Calculated properties

Calculations on Sr2YCu4O8 (space group Cmmm) with DFT (r2SCAN) yield a 4d-projected electron count per Y site in the occupied bands of 1.2, an Y 4d-band center vs. E$_{F}$ (occupied states) of -4.00 eV, a 3d-projected electron count per Cu site in the occupied bands of 9.2, a Cu 3d-band center vs. E$_{F}$ (occupied states) of -2.97 eV, a 2p-projected electron count per O site in the occupied bands of 5.1 and an O 2p-band center vs. E$_{F}$ (occupied states) of -3.48 eV.
Calculations on Fr$_{2}$LiYI$_{6}$ (space group Fm-3m) with r2SCAN+rVV10 yield a 4d-projected electron count per Y site in the occupied bands of 1.8, a 5p-projected electron count per I site in the occupied bands of 5.5 and an iodine 5p band centre (filled states only, valence band top at zero) of -1.31 eV.
With r2SCAN+U, we obtain for Bi$_{2}$FeGaO$_{6}$ (space group P1) a 4s-projected electron count per Ga site in the occupied bands of 0.5, a gallium 4s band centre (filled states only, valence band top at zero) of -5.91 eV, a 4p-projected electron count per Ga site in the occupied bands of 0.8, a gallium 4p band centre (filled states only, valence band top at zero) of -3.95 eV, a 2p-projected electron count per O site in the occupied bands of 5.0 and an oxygen 2p band centre (filled states only, valence band top at zero) of -2.65 eV.
Calculations on aluminate sodalite Ca$_{4}$Al$_{6}$O$_{12}$Te with DFT (r2SCAN) yield a 5p-projected electron count per Te site in the occupied bands of 5.3 and a tellurium 5p band centre (filled states only, valence band top at zero) of -0.06 eV.
Calculations on LiNi(SO4)F (space group P-1) with r2SCAN+U yield a 2p-projected electron count per F site in the occupied bands of 5.8 and a fluorine 2p band centre (filled states only, valence band top at zero) of -3.13 eV.
Calculations on BaEuAg$_{2}$ (space group Pmn2$_{1}$) with DFT (r2SCAN) yield a 5p-projected electron count per Ba site in the occupied bands of 6.0, a Ba 5p-band center vs. E$_{F}$ (occupied states) of -14.34 eV, a 5d-projected electron count per Eu site in the occupied bands of 1.6, a Eu 5d-band center vs. E$_{F}$ (occupied states) of -1.87 eV, a 4f-projected electron count per Eu site in the occupied bands of 6.9 and a Eu 4f-band center vs. E$_{F}$ (occupied states) of -0.44 eV.
With r2SCAN+U, we obtain for Ba$_{3}$MnTi$_{2}$O$_{9}$ (space group P-3m1) a 5p-projected electron count per Ba site in the occupied bands of 5.9, a barium 5p band centre (filled states only, valence band top at zero) of -9.86 eV, a 3d-projected electron count per Mn site in the occupied bands of 4.8, a manganese 3d band centre (filled states only, valence band top at zero) of -3.96 eV, a 3d-projected electron count per Ti site in the occupied bands of 2.0 and a titanium 3d band centre (filled states only, valence band top at zero) of -2.98 eV.
Calculations on Nb$_{4}$O$_{5}$ (space group P4$_{2}$/nmc) with DFT (r2SCAN) yield a 4d-projected electron count per Nb site in the occupied bands of 3.3, a niobium 4d band centre (filled states only, valence band top at zero) of -3.23 eV, a 2p-projected electron count per O site in the occupied bands of 4.9 and an oxygen 2p band centre (filled states only, valence band top at zero) of -5.82 eV.